Ge<sub>13</sub>Os<sub>4</sub>Pr<sub>3</sub> (Pm-3n, no. 223) by r2SCAN → cell volume (Z = 2) 766.4 Å³
GeO<sub>8</sub>SnTi<sub>2</sub> (P-1, no. 2) by rigid-ion Morse (force field) → cell volume V 126.5 Å³, number of formula units Z 1